Computed values

Task: estimate the r2SCAN+rVV10 with HSE06 band edges result for antifluorite Na2Te(110) deposited on cubic BaSnO3(110).
Answer: valence offset (film less substrate) 2.03 eV and conduction offset (film less substrate) 2.17 eV

Q: What does r2SCAN+rVV10 with HSE06 band edges give for cubic NaBr(100) deposited on tetragonal Ba3In2O6(001)?
A: The valence offset (film less substrate) is -0.228 eV and the conduction offset (film less substrate) is 2.99 eV.

Q: What does r2SCAN+rVV10 with HSE06 band edges give for orthorhombic Te2SO7(010) deposited on cubic BaSnO3(100)?
A: The valence offset (film less substrate) is -3.10 eV and the conduction offset (film less substrate) is -0.859 eV.

Q: What does HSE06 give for zinc-blende AlSb(111)B deposited on cubic InP(111)A, coincidence cell 3 (remark: not checked against measurements)?
A: The valence offset (film less substrate) is 0.89 eV and the conduction offset (film less substrate) is 1.06 eV.

Q: What does r2SCAN+rVV10 with HSE06 band edges give for rhombohedral NaYS2(10-14) deposited on monoclinic Ga2Se3(010)?
A: The valence offset (film less substrate) is -1.13 eV and the conduction offset (film less substrate) is -0.00592 eV.

Task: estimate the r2SCAN+rVV10 with HSE06 band edges result for perovskite KMgH3(110) deposited on rhombohedral GaF3(10-14).
Answer: valence offset (film less substrate) 5.10 eV and conduction offset (film less substrate) 0.95 eV

Q: What does HSE06 give for cubic CdS(100) deposited on tetragonal InGaAs2(001) [zincblende (100)], coincidence cell 4 (remark: not checked against measurements)?
A: The valence offset (film less substrate) is -1.17 eV and the conduction offset (film less substrate) is 0.35 eV.

Task: estimate the r2SCAN+rVV10 with HSE06 band edges result for trigonal Se(10-10) deposited on cubic Ge(110).
Answer: valence offset (film less substrate) -0.683 eV and conduction offset (film less substrate) 0.221 eV

Task: estimate the r2SCAN+rVV10 with HSE06 band edges result for cubic ZnSe(110) deposited on orthorhombic Sc2Se3(001).
Answer: valence offset (film less substrate) -0.364 eV and conduction offset (film less substrate) 0.728 eV

Q: What does r2SCAN+rVV10 with HSE06 band edges give for cubic SiGe(110) deposited on hexagonal AgCoO2(10-10)?
A: The valence offset (film less substrate) is 1.42 eV and the conduction offset (film less substrate) is -0.37 eV.

Task: estimate the r2SCAN+rVV10 result for tetragonal ZnGeAs2(110) deposited on tetragonal AlInAs2(112) [zincblende (110)], coincidence cell 2 (remark: not checked against measurements).
Answer: valence offset (film less substrate) 0.28 eV and conduction offset (film less substrate) -0.26 eV

Task: estimate the r2SCAN+rVV10 with HSE06 band edges result for SiO2(100) [I-42d] deposited on orthorhombic InS(010).
Answer: valence offset (film less substrate) -3.35 eV and conduction offset (film less substrate) 2.59 eV

Q: What does r2SCAN+rVV10 with HSE06 band edges give for orthorhombic RuSb2(010) deposited on tetragonal InGaP2(100) [zincblende (110)], coincidence cell 3?
A: The valence offset (film less substrate) is 0.0629 eV and the conduction offset (film less substrate) is -1.20 eV.

Q: What does r2SCAN+rVV10 with HSE06 band edges give for rhombohedral MgTiO3(0001) deposited on rhombohedral MnTiO3(0001)?
A: The valence offset (film less substrate) is -1.79 eV and the conduction offset (film less substrate) is 0.123 eV.

Q: What does r2SCAN+rVV10 with HSE06 band edges give for monoclinic Cu2SiSe3(010) deposited on orthorhombic MoO3(100)?
A: The valence offset (film less substrate) is 2.47 eV and the conduction offset (film less substrate) is 0.685 eV.

Task: estimate the r2SCAN+rVV10 with HSE06 band edges result for cubic RbI(110) deposited on orthorhombic Ge2ON2(110).
Answer: valence offset (film less substrate) 0.868 eV and conduction offset (film less substrate) 1.01 eV

Task: estimate the r2SCAN+rVV10 with HSE06 band edges result for cubic InAs(110) deposited on orthorhombic MgB7(011).
Answer: valence offset (film less substrate) -0.0819 eV and conduction offset (film less substrate) -1.94 eV

Task: estimate the r2SCAN+rVV10 with HSE06 band edges result for hexagonal perovskite Ba5Ta4O15(0001) deposited on orthorhombic Ca2SnO4(010).
Answer: valence offset (film less substrate) -0.75 eV and conduction offset (film less substrate) -0.88 eV

Task: estimate the r2SCAN+rVV10 with HSE06 band edges result for rhombohedral LaSb5O12(10-11) deposited on olivine-type Ca2GeO4(101).
Answer: valence offset (film less substrate) 0.55 eV and conduction offset (film less substrate) -0.20 eV

Task: estimate the r2SCAN+rVV10 with HSE06 band edges result for trigonal HfS2(0001) deposited on cubic InAs(100).
Answer: valence offset (film less substrate) -1.48 eV and conduction offset (film less substrate) 0.0711 eV